Computed values

Compound & Space group & Method & Result \\
\hline
Th$_{3}$Ni$_{2}$B$_{2}$C$_{3}$ & #139 & r2SCAN & unit cell volume 288.8 Å³; number of atoms in the cell 20; volume per atom 14.44 Å³ \\
KCu$_{2}$VSe$_{4}$ & #40 & r2SCAN+rVV10 & unit cell volume 766.4 Å³; number of formula units Z 4 \\
SiGe & #166 & LDA & unit cell volume (hexagonal axes) 247.5 Å³; number of formula units Z 6 \\
TiVSiGe & #35 & r2SCAN & unit cell volume 114.6 Å³; number of atoms in the cell 8 \\
AlInSiS & #9 & PET-MAD-S 1.6 (machine-learned potential) & unit cell volume (16 atoms) 386.6 Å³ \\
Al3B3N4P2 & Amm2 & PBE+D3(BJ) & unit cell volume (24 atoms) 286.3 Å³ \\
SrMnRhO$_{6}$ & #149 & r2SCAN+U & unit cell volume 118.7 Å³; number of atoms in the cell 9 \\
MgAg$_{2}$GeS$_{4}$ & #111 & PET-OMAD-S (machine-learned potential) & unit cell volume (8 atoms) 174.3 Å³ \\